Simulation summary

According to DFT-r2SCAN, Li6GaSi (Cm) has a total magnetic moment of 0.00 μB per formula unit. At the DFT-PBEsol level, Ta4Ti3VFe4 (P2/m) (remark: another spin order may be lower) shows a magnetic moment of 1.47 μB per formula unit. At the DFT-PBEsol level, Hf2Ti5 (R-3m) shows a total magnetic moment of 0.00 μB per formula unit. According to DFT-PBE, GdPdGa2 (Cmcm) has a total spin moment of 7.19 μB/formula unit. According to DFT-r2SCAN, Mn8CN (Fm-3m) (remark: another spin order may be lower) has a net magnetisation of 28.20 μB per formula unit. According to DFT-r2SCAN, YBe3Al2 (Cmmm) has a net moment per formula unit of 0.00 μB. According to DFT (LDA), Mn2FeTe3 (R32) (remark: another spin order may be lower) has a magnetic moment of 9.40 μB/formula unit. At the PBE+U level, Li3Ni4NbO8 (C2/m) shows a magnetic moment of 0.00 μB/formula unit. At the vdW-DF-cx level, La3Ni (Pnma) shows a total magnetic moment per formula unit of 0.00 μB. At the HSE06+D3(BJ) level, VPt2S3Se3 (Cm) (remark: another spin order may be lower) shows a magnetic moment per formula unit of 1.00 μB. According to SCAN+rVV10, AcCuF6 (C2/m) has a magnetic moment per formula unit of 0.00 μB. At the DFT-r2SCAN level, Ca2Bi (I4/mmm) shows a total magnetic moment of 0.00 μB per formula unit. According to DFT-r2SCAN, CaThF6 (P-6m2) has a total magnetic moment of 0.00 μB/formula unit. At the PBE+U level, Li5Cr2Fe5O12 (C2) (remark: other calculations of this phase find no net moment) shows a net magnetisation of 13.01 μB per formula unit. According to DFT-r2SCAN, LiSc2Mg2Ti2C (R-3m) has a magnetic moment per formula unit of 1.61 μB. According to DFT-r2SCAN, ZrMnC (P-62m) has a net moment of 2.57 μB/formula unit.